Sn₃Si₂ in #160; GFN1-xTB (tight binding); unit cell volume (hexagonal axes): 861.6 Å³; number of formula units Z: 6
inverse Heusler Mn₂FeAl in #216; PBEsol (remark: doubtful); unit cell volume: 180.5 Å³; number of formula units Z: 4; volume per atom: 11.28 Å³
bcc Hf; LDA; volume of the unit cell: 40.63 Å³; number of atoms in the cell: 2; volume per atom: 20.31 Å³
Ba2AuO2Br in R-3m; r2SCAN+rVV10; unit-cell volume (hexagonal axes): 478.4 Å³; number of atoms in the cell: 18
MgSc2Ru in P4/mmm; HSE12s; unit-cell volume: 80.85 Å³; number of atoms in the cell: 4
GaYN₂ in #8; PBE; volume of the conventional unit cell: 352.7 Å³; number of atoms in the cell: 24
Ba₂ZnIn in #225; PET-OMAD-S (machine-learned potential); unit cell volume (16 atoms): 557.1 Å³
AsSbCl₃I₃ in #143; r2SCAN+D3(BJ); cell volume: 300.5 Å³; number of atoms in the cell: 8
GdAuAl₃ in #123; r2SCAN; volume of the conventional unit cell (20 atoms): 394.8 Å³; volume per atom: 19.74 Å³
TiNbSi₂ in #71; PBEsol; volume of the conventional unit cell: 118.8 Å³; number of formula units Z: 2; volume per atom: 14.84 Å³
BaIn2S2Se2 in Cccm; PBEsol; volume of the conventional unit cell: 812.4 Å³; number of formula units Z: 4; volume per atom: 29.01 Å³
YAuZn₂Ge in #107; AM05; unit cell volume: 182.7 Å³; number of atoms in the cell: 10
NiCuZnAl in P4mm; r2SCAN; conventional cell volume: 48.60 Å³; number of formula units Z: 1
Ni₄Sn₃Sb₉ in #8; PBE; unit cell volume: 780.2 Å³; number of atoms in the cell: 32
CrTiO₃ in #9; r2SCAN+U; unit-cell volume (20 atoms): 205.4 Å³
Bi₂Te in #164; LDA; conventional cell volume (Z = 4): 395.9 Å³